Simulation summary

formula; symmetry; method; result
VMnNiPt intermetallic; Pmmm; r²SCAN; "Pt 5d orbital occupancy per atom 9.0; DOS-weighted average of E − E_F over occupied Pt 5d states -4.23 eV"
sodium indium gallium iodide (NaInGaI3); P21/m; r²SCAN+rVV10; "I 5p orbital occupancy per atom 5.3; occupied I 5p band center relative to the valence band maximum -2.62 eV"